Ce2NiZn3 in Pmm2 / PET-OMat-S (machine-learned potential) / unit cell volume 119.0 Å³ / number of atoms in the cell 6
V<sub>2</sub>SiO<sub>4</sub> in No. 227 / PBE+U / volume of the unit cell 577.9 Å³ / number of atoms in the cell 56
MnSiO3 in I41/a / r²SCAN+U / volume of the unit cell 1616 Å³ / number of formula units Z 32
As<sub>2</sub>Sb<sub>2</sub>Se<sub>3</sub> in No. 12 / r²SCAN+rVV10 / volume of the unit cell 357.3 Å³ / number of formula units Z 2 / volume per atom 25.52 Å³
AlAu<sub>3</sub>O<sub>6</sub> in No. 2 / r2SCAN / cell volume V 122.4 Å³ / number of formula units Z 1 / volume per atom 12.24 Å³
Ti in No. 191 / MEAM (force field) / unit cell volume (3 atoms) 53.24 Å³
NbRu<sub>2</sub>Zn in No. 225 / r2SCAN / unit-cell volume (Z = 4) 232.0 Å³
YAlO3 in R-3c / PBEsol / conventional cell volume (hexagonal axes) 301.4 Å³ / number of formula units Z 6 / volume per atom 10.05 Å³
AlB<sub>4</sub>Sb<sub>5</sub> in No. 160 / PET-MAD-S 1.6 (machine-learned potential) / unit cell volume (hexagonal axes, Z = 3) 600.2 Å³
PtPdSn8 in C222 / PET-OMat-S (machine-learned potential) / volume of the unit cell (Z = 2) 497.8 Å³
Ag2AlBZrO6 in R3m / PBE / unit cell volume (hexagonal axes, Z = 3) 443.0 Å³
GeNb<sub>2</sub>SiSb<sub>2</sub> in No. 115 / r2SCAN / unit-cell volume (6 atoms) 112.1 Å³ / volume per atom 18.69 Å³
NbW<sub>2</sub>B in No. 63 / r2SCAN / unit cell volume 218.6 Å³ / number of formula units Z 4
Cd6Zn6S9Te2Se in P31m / Stillinger-Weber (force field) / volume of the unit cell 573.5 Å³ / number of formula units Z 1 / volume per atom 23.90 Å³
Gd2Zn2In in P4/mbm / PBEsol / unit cell volume 222.6 Å³ / number of formula units Z 2
Ni in Fm-3m / MACE-MPA-0 (machine-learned potential) / volume of the unit cell (4 atoms) 43.66 Å³
Zn<sub>3</sub>CoTe<sub>5</sub> in No. 51 / r²SCAN+rVV10 / cell volume (Z = 2) 468.9 Å³
Na<sub>3</sub>Sn<sub>2</sub>ClF<sub>6</sub> in No. 167 / r2SCAN / unit cell volume (hexagonal axes, 72 atoms) 1219 Å³ / volume per atom 16.93 Å³
Ba<sub>2</sub>NiZn<sub>6</sub> in No. 164 / r2SCAN / unit cell volume (Z = 1) 211.4 Å³
BaSiF<sub>6</sub> in No. 225 / AM05 / unit cell volume 632.0 Å³ / number of formula units Z 4
Ta<sub>7</sub>Ge in No. 139 / PET-OMat-S (machine-learned potential) / unit-cell volume 287.5 Å³ / number of formula units Z 2
InGa<sub>2</sub>Al<sub>3</sub>N<sub>6</sub> in No. 157 / MACE-MPA-0 (machine-learned potential) / cell volume V (Z = 1) 141.8 Å³
TiMo<sub>2</sub>AlN<sub>4</sub> in No. 156 / PBEsol / unit cell volume 91.71 Å³ / number of formula units Z 1 / volume per atom 11.46 Å³
ZrNi<sub>6</sub>Si<sub>4</sub> in No. 187 / PBEsol / cell volume (11 atoms) 131.5 Å³